When V2O3(OH) [Pm] is calculated with r2SCAN+U, the cell volume per atom is 9.1 Å³/atom. When Rb₂Cu₂SiSe₄ [C222, orthorhombic] is calculated with r2SCAN+rVV10, the cell volume per atom is 25.6 Å³/atom.